DFT results

compound	symmetry	case	theory	remark	imaginary refractive index (589 nm)
Li4CdN2	C2/m, no. 12	under biaxial strain of -2.4% in the (0001) plane	DFT-HSE06	doubtful	0.001
HgSe	I-43m, no. 217	-	DFT-r2SCAN	doubtful: two programs disagree under PBEsol	0.791
InAl3GaSb5	Cm	-	DFT-PBEsol	doubtful	1.588